Calculated properties

DFT-r2SCAN gives Ru2Pt3 in R-3m, rhombohedral a lightness in the CIE L*a*b* color space of 91, an a* (CIELAB colour) of 2, a b* (CIELAB color) of 3 and a chroma C* of 4.